First-principles data

Cs2S3Ta (C2/m, #12) by r2SCAN+rVV10 → total magnetic moment 0.00 μB/formula unit
MnS2Se2Y2 (Imma, #74) by PBEsol (remark: another spin order may be lower) → total magnetic moment 5.00 μB/formula unit
KPb4Se5 (C2/m, #12) by r2SCAN+rVV10 → total magnetic moment 0.00 μB/formula unit
AgCd2GaSe4 (Cm, #8) by HSE06+D3 → total magnetic moment 0.00 μB/formula unit
Cl6Cs2HgPb (P2_1/c, #14) by r2SCAN+rVV10 → total magnetic moment 0.00 μB/formula unit
Co3H2Pt (R-3m, #166) by r2SCAN → total magnetic moment 4.99 μB/formula unit
Bi2InLi3 (I-42d, #122) by r2SCAN+rVV10 → total magnetic moment 0.00 μB/formula unit
Ba2EuTaO6 (R-3) by r2SCAN → total magnetic moment 6.0 μB/formula unit
ferric vanadate (FeVO4) (P-1, #2) by r2SCAN+U+rVV10 → total magnetic moment 0.00 μB/formula unit
L12 Pt3Ni (Pm-3m) by HSE06 (remark: doubtful; other calculations of this phase find no net moment) → total magnetic moment 2.67 μB/formula unit
Cl4Co5O11Te4 (P-1, #2) by r2SCAN+U+rVV10 (remark: the magnetic order is undecided) → total magnetic moment 3.00 μB/formula unit
CoNi3 (R-3m, #166) by r2SCAN → total magnetic moment 4.11 μB/formula unit
AsCrInO6 (P312, #149) by PW91 (remark: another spin order may be lower) → total magnetic moment 2.00 μB/formula unit
Ga2MnNi (P4/mmm, #123) by MS2 (remark: other calculations of this phase find no net moment) → total magnetic moment 2.26 μB/formula unit
LiO4Ti2 spinel by r2SCAN+rVV10 → total magnetic moment 0.58 μB/formula unit
L21 FeRh2Sn by PBEsol (remark: other calculations of this phase find no net moment) → total magnetic moment 3.62 μB/formula unit
F6Hg3Se2Si (P-3m1, #164) by r2SCAN+D4 → total magnetic moment 0.00 μB/formula unit
Br6HgPb2 (R-3, #148) by optB86b-vdW → total magnetic moment 0.00 μB/formula unit
CsKMnCl4Br2 (I-4m2) by PBEsol+U (remark: another spin order may be lower) → total magnetic moment 3.00 μB/formula unit
Mn2IrO6 (Pbcn) by r2SCAN+U → total magnetic moment 5.00 μB/formula unit
LiMgPdSn-type AlCoFeV by r2SCAN → total magnetic moment 0.00 μB/formula unit
GeIrTi (P-6m2, #187) by r2SCAN → total magnetic moment 0.00 μB/formula unit
C6Nb7Zn2 (R-3m, #166) by PBEsol → total magnetic moment 0.00 μB/formula unit
Ge4S3Te (P-1, #2) by r2SCAN+D4 → total magnetic moment 0.00 μB/formula unit